DFT results

r2SCAN+rVV10 run on V3Se2(001) slab [I4/mmm] finished: work function = 4.28 eV
r²SCAN run on Sc3Zn2Al4 [C2/m] finished: mean Bader basin volume (Sc) = 12.2 Å³, mean Bader basin volume (Zn) = 23.9 Å³, mean Bader basin volume (Al) = 19.1 Å³
r²SCAN run on ScPd2AgAl2 [P-3m1] finished: formation energy = -0.68 eV/atom
GGA-PBEsol run on RhCo2NiAl4(10-10) slab [R-3m], film 3.5 angstroms in thickness finished: work function = 4.42 eV
r²SCAN run on MgPd3Au12 [P4/mmm] finished: absorption of a small sphere in water (400 to 700 nm) = 24 μm²/μm³, absorption of a small sphere in water (700 to 1350 nm) = 4.1 μm²/μm³
r2SCAN with HSE06 band edges run on Ba2MgGa2P4 [C2/m], vacant Ba site, at the allowed chemical potentials that minimize its formation energy (remark: further charges may be stable) finished: formation energy with Fermi level in mid gap = 0.29 eV
r²SCAN run on SrLaAlZrO6(10-14) slab [R3] finished: surface energy = 1.37 J/m2
r²SCAN run on LuBiO2 [R-3m], T = 600 K finished: frequency below which heat is carried in 100 nm grains (50%) = 78 cm-1, frequency below which heat is carried in 100 nm grains (90%) = 308 cm-1
r²SCAN run on KNOF2(100) slab [Pnma], terminated by N over O, from the bulk band edges finished: surface electron affinity = 2.92 eV
r²SCAN run on K2PtF8 [C2/m] finished: nearest neighbours (Pt–F) = 1.87 Å, nearest neighbours (F–F) = 1.98 Å, nearest neighbours (K–F) = 2.60 Å
rev-vdW-DF2 run on germanium diiodide [P63mc], two-dimensional (2D) nanosheet, number of layers: 2 finished: cleavage energy = 0.21 J/m2
PBEsol+DMFT at 600 K with a fixed double counting run on Heusler Co2NbGa finished: magnetic ions' share of the states at the poorer edge of the gap by DMFT, taken as 0 if there is no gap or a wide band sets it = 0.00 %
r²SCAN run on CaHfAsP [R3m] finished: mean interband ε2 from 800 to 2500 nm = 7.7
r²SCAN run on SrYPuO6 [P-31c] finished: energy above hull = 67 meV/atom, cohesive energy = 5.94 eV/atom, density = 5.93 g/cm³, formation energy with spin-orbit coupling = -3.102 eV/atom
r²SCAN run on Zr2InN [Cmcm] finished: states at the Fermi level = 0.56 per eV per atom
r2SCAN + spin-orbit coupling run on Ca2BiFeO6 [C2/m] finished: magnetic anisotropy constant = 0.19 MJ/m³, magnetic anisotropy energy = 0.15 meV per magnetic atom